First-principles data

formula; space group; theory; result
Co3Pt6CuNi2; C2/m; EAM (force field); "conventional cell volume 307.5 Å³; number of atoms in the cell 24"
1T-titanium diselenide; -; HSEsol; "conventional cell volume 64.92 Å³; number of formula units Z 1; volume per atom 21.64 Å³"
tetragonal GeSiS4; #82; MACE-MPA-0 (machine-learned potential); "conventional cell volume 291.4 Å³; number of formula units Z 2"
rhombohedral BaSrTi2O6 (BST50); #160; r²SCAN; "conventional cell volume (hexagonal axes, 30 atoms) 374.7 Å³; volume per atom 12.49 Å³"